Calculated properties

r2SCAN meta-GGA run on SnSi4C (Imm2) finished: frequency of the lowest Γ-point optical mode (negative values denote imaginary frequencies) = 81.60 cm-1
an optimally tuned hybrid with spin-orbit coupling run on CdIn2SnO6 (R3) finished: calculated band gap = 3.02 eV
r2SCAN meta-GGA run on NbFe4Pd (F-43m) finished: elastic tensor component C11 = 270 GPa, elastic tensor component C12 = 139 GPa, elastic tensor component C44 = 112 GPa
r2SCAN meta-GGA run on MgPtIn5 (P4/mmm) finished: R at λ = 450 nm = 78 %, R at λ = 550 nm = 82 %, R at λ = 633 nm = 82 %, R at λ = 650 nm = 81 %
HSE06 hybrid DFT run on RuP3O9 (P-1) finished: largest magnitude of the magnetisation integrated over one Ru-centred atomic sphere = 0.66 Bohr magnetons
r2SCAN+rVV10 shifted to the HSE06 gap run on Rb2ReOCl5 (I4mm) finished: static index of refraction (electronic only) = 1.82, clamped-ion dielectric permittivity ε(∞) = 3.32, 589 nm refractive index = 1.87, Δn (long-wavelength limit) = 0.057, double refraction for 589 nm light = 0.071, E_onset (direct absorption, α = 1/μm) = 3.96 eV
r2SCAN meta-GGA run on YNi5Ga7 (Imm2) finished: 4d-projected local density of states at the Fermi level per eV per yttrium atom = 0.45, 3d-projected local density of states at the Fermi level per eV per nickel atom = 0.50, 4s-projected local density of states at the Fermi level per eV per gallium atom = 0.025, 4p-projected local density of states at the Fermi level per eV per gallium atom = 0.18
r2SCAN with HSE06 band edges run on Cu3In2GaSe6 (C2), F substituting for Se, Wyckoff position 4c at (0.23, 0.38, 0.49), growth conditions giving the defect its lowest formation energy (remark: further charges may be stable) finished: midgap formation energy = 1.20 eV